First-principles data

Within r²SCAN, FeCu$_{3}$Se$_{4}$ in P-43m is found to have a total magnetic moment of 3.00 μB per formula unit.